Computed values

| Compound | Symmetry | Method | Remark | Result |
|---|---|---|---|---|
| Pd3ZnSe4 | P-43n | DFT-r2SCAN | - | total magnetic moment per formula unit 0.00 μB |
| Fe4MnTi | P-3m1 | DFT-r2SCAN | - | magnetic moment per formula unit 11.66 μB |
| PtEuSb | Pnma | DFT-r2SCAN | - | net magnetic moment 0.00 μB/formula unit |
| BiYXe2F6 | Fm-3m | DFT-r2SCAN | - | net magnetic moment 0.00 μB/formula unit |
| Sc5PS4 | I4/m | DFT-r2SCAN | - | total spin moment 0.00 μB/formula unit |
| Ga2Rh9La3Ge4 | P-62m | DFT-r2SCAN | - | total magnetic moment 0.00 μB per formula unit |
| Ir2CoNiO6 | P-1 | r2SCAN+U | - | magnetic moment 0.00 μB/formula unit |
| GaInZn4MgO8 | R3m | DFT-r2SCAN | - | magnetic moment per formula unit 0.00 μB |
| ThO2 | P4/nmm | DFT-HSE06 | - | magnetic moment 0.00 μB per formula unit |
| MoRu3Co2 | P-6m2 | rMS-RPBEl | another spin order may be lower | magnetic moment per formula unit 2.88 μB |
| C49 HfSi2 | - | r2SCAN+D4 | - | net moment 0.00 μB per formula unit |
| Pt5HgZn4 | P4/mmm | DFT-r2SCAN | - | net magnetic moment 0.00 μB/formula unit |